| compound | space group | case | functional | direction-averaged lattice thermal conductivity κ$_{lat}$ at 300 K from the HSE06 phonon BTE [W/m·K] | κ$_{L}$ along the lowest-κ direction at 300 K (HSE06, BTE) [W/m·K] | HSE06 Boltzmann-transport lattice thermal conductivity anisotropy (highest/lowest direction) at 300 K | phonon ⟨Γ/ω⟩ at 300 K (HSE06, BTE) [%] | coherence (tunnelling) conductivity normalised to total κ$_{L}$ at 300 K (HSE06 + BTE) [%] |
|---|---|---|---|---|---|---|---|---|
| CuHg$_{2}$GaSe$_{4}$ | I$\bar{4}$2m | temperature: 300 | Boltzmann equation in the hybrid HSE06 | 1.38 | 1.07 | 1.43 | 5.30 | 8.00 |